Formula; Space group; Case; Method; Median free path (heat carriers) [nm]; Median speed (heat carriers) [km/s]; Median lifetime (heat carriers) [ps]
Al4SiO8; C2/m; at 300 K; r2SCAN; 50; 5.3; 8.7
CdZn₄Te₄Se; #44; at a temperature of 300 K; r2SCAN+rVV10; 190; 2.0; 93
MnP₂O₇; #2; at a temperature of 300 K; r2SCAN+U; 23; 3.6; 6.8
magnesium heptaboride; #74; at a temperature of 600 K; r2SCAN; 5.4; 4.0; 1.3